Calculated properties

When intermetallic ZnRuPd6 (No. 123) is calculated with r2SCAN (remark: doubtful: the run may have ended in a false, metastable or unconverged electronic or spin state), the density is 11.45 g/cm³, the mean distance to the nearest neighbour is 2.731 Å, the lattice constant a is 3.874 Å, the lattice constant c is 7.780 Å and the mean distance from the Ru site to its 12 nearest neighbours is 2.732 Å.

When La4PCl5 (C2/m) is calculated with r²SCAN+rVV10, the interband ε2 (3 eV) is 3.4 and the interband ε2 (5 eV) is 3.7.

When free carriers (electrons) in β-arsenic telluride is calculated with r²SCAN+SOC (remark: The undoped crystal's own electrons and holes change the coefficient by 10 μV/K or more up to 10¹⁸ per cm³ at 300 K, up to 10¹⁹ at 600 K and up to 10²⁰ at 900 K, and the second set's often at heavier doping and lower temperature too. Those values hang on the gap, and on giving electrons and holes the same relaxation time. r2SCAN usually makes a gap too narrow. HSE06 gives these bands a gap of 0.38 eV), the highest power factor over relaxation time (with a coefficient of at least 100 microvolt per K, 300 K) is 15 ×10¹⁰ W/(m K² s).

When K2SiO2(NH2)2 (P21/c) is calculated with r2SCAN, the mean phonon frequency (K) is 127 cm-1, the mean phonon frequency (Si) is 549 cm-1, the mean phonon frequency (O) is 408 cm-1, the mean phonon frequency (N) is 554 cm-1 and the mean phonon frequency (H) is 1693 cm-1.

When intermetallic SrInGa2 (No. 62) is calculated with r2SCAN, the quadrupole coupling size (In) is 83.7 MHz and the highest NQR line (In) is 13.0 MHz.

When LuMgCrO4 (Imma) (temperature: 300) is calculated with r2SCAN (remark: without scattering by spins), the lattice thermal conductivity in its best direction at 300 K by the Boltzmann equation in r2SCAN is 18.93 W/(m K), the mean lattice thermal conductivity with one isotope of each element at 300 K by the Boltzmann equation in r2SCAN is 18.05 W/(m K), the lattice thermal conductivity along a at 300 K by the Boltzmann equation in r2SCAN is 18.93 W/(m K), the lattice thermal conductivity along b at 300 K by the Boltzmann equation in r2SCAN is 17.95 W/(m K) and the lattice thermal conductivity along c at 300 K by the Boltzmann equation in r2SCAN is 17.02 W/(m K).

When Sr vacancy in SrCa5O6 (C2/m) (in the growth that favours it most) is calculated with r²SCAN with HSE06 band edges, the formation energy with Fermi level in mid gap is 0.30 eV.

When MgSn3Cl8 (magnesium tin chloride) (No. 21) is calculated with r²SCAN+rVV10, the hole mass (along c) is 0.19 m_e, the hole mass (along a) is 0.21 m_e and the hole mass (along b) is 12 m_e.

We ran r²SCAN+rVV10 on Ba2Ag3BiSb4 (barium silver bismuth antimonide) (No. 115) and found that its electrons per atom (filled shells, Bi 6p) is 3.2, its band centre from the Fermi level (filled shells, Bi 6p) is -4.02 eV, its electrons per atom (filled shells, Sb 5s) is 1.8, its band centre from the Fermi level (filled shells, Sb 5s) is -9.42 eV, its electrons per atom (filled shells, Sb 5p) is 4.0 and its band centre from the Fermi level (filled shells, Sb 5p) is -2.86 eV.

We ran r²SCAN+rVV10 on C8H16Cl2S2Se (No. 15) and found that its distance to the next valence band is 0.08 eV.

We ran PBEsol on intermetallic PtTiCuAl3 (No. 25) and found that its volume is 16.7 Å³ per atom.

We ran PBEsol on AgCuIn2S4 (silver copper indium sulfide) (No. 121) and found that its lowest optical phonon at the zone centre (negative if imaginary) is 48.97 cm⁻¹.

When WAlSi (Fdd2) is calculated with r2SCAN, the elastic constant (C11) is 443 GPa, the elastic constant (C12) is 126 GPa, the elastic constant (C13) is 76.0 GPa, the elastic constant (C22) is 471 GPa, the elastic constant (C23) is 94.8 GPa and the elastic constant (C33) is 361 GPa.

We ran r2SCAN on a (100)-oriented surface of Ni16Nb6Si7 G phase (outermost layer half a layer of Si, subsurface Nb) and found that its work function is 4.86 eV.

When CsGe2VBr8 (No. 147) is calculated with r²SCAN+U+rVV10, the energy above hull is 54 meV/atom and the density is 4.32 g/cm³.

When TiPd2Au6 (C2/m) is calculated with r2SCAN, the quadrupole coupling size (Pd) is 71.9 MHz and the highest NQR line (Pd) is 21.6 MHz.